DFT results

compound, space group, system, functional, share of the lattice thermal conductivity that is tunnelling between modes at 200 K by the Boltzmann equation in a learned potential [%], share of the heat-carrying phonons' scattering that is by four-phonon collisions at 200 K by the Boltzmann equation in a learned potential [%], free path beyond which half of the heat is carried at 200 K by the Boltzmann equation in a learned potential [nm], lattice thermal conductivity along a at 200 K by the Boltzmann equation in a learned potential [W/(m K)], lattice thermal conductivity along b at 200 K by the Boltzmann equation in a learned potential [W/(m K)], lattice thermal conductivity along c at 200 K by the Boltzmann equation in a learned potential [W/(m K)]
Tl2TeSe4, C2/m, temperature: 200, "Boltzmann equation in PET-MAD, on a structure that the potential relaxed and DFT didn't", 17, 23, 3.9, 0.59, 0.39, 0.68